## La2Ir3Ge (R-3m)
vdW-DF2 results
cell volume V (hexagonal axes): 384.9 Å³
number of formula units Z: 3

## BaInSe2Br (C2221, orthorhombic)
r²SCAN+rVV10 results
unit cell volume: 676.2 Å³
number of atoms in the cell: 20

## FeCo4Pt6Ni (Pmm2)
HSE06 results
remark: doubtful: the cell isn't fully relaxed
unit-cell volume (12 atoms): 169.3 Å³

## Ge6SnSSe6 (R3m, rhombohedral)
MACE-MPA-0 (machine-learned potential) results
volume of the conventional unit cell (hexagonal axes): 1001 Å³
number of formula units Z: 3

## CaBiO3 (R3, rhombohedral)
PBEsol results
cell volume (hexagonal axes): 441.0 Å³
number of atoms in the cell: 30

## NaTiV2O6 (C2/m, monoclinic)
r²SCAN+U results
unit-cell volume: 450.4 Å³
number of atoms in the cell: 40
volume per atom: 11.26 Å³

## Ta2Ir5RuGe4 (I4/mmm, tetragonal)
HSE06 results
conventional cell volume: 347.3 Å³
number of formula units Z: 2

## NaBi2 (Fd-3m, cubic)
r²SCAN results
cell volume (Z = 8): 825.0 Å³

## Mg2V4CN (P-3m1, trigonal)
SCAN results
unit cell volume (Z = 1): 103.0 Å³

## Y2Ni2Al3Ga (Cm, monoclinic)
MACE-MPA-0 (machine-learned potential) results
unit-cell volume (16 atoms): 283.1 Å³
volume per atom: 17.69 Å³

## Zr5GeSb3 (Cmcm, orthorhombic)
r²SCAN results
unit cell volume (36 atoms): 775.1 Å³

## LiMg6InS8 (Fm-3m, cubic)
r²SCAN results
cell volume (Z = 4): 1138 Å³